* WTe2 (Pmn21): r2SCAN+rVV10 heat capacity Cp at 300 K 72.3 J/(mol K), gravimetric heat capacity (T = 300 K) 0.165 J/g·K, electronic heat capacity 0.3 J/(mol K)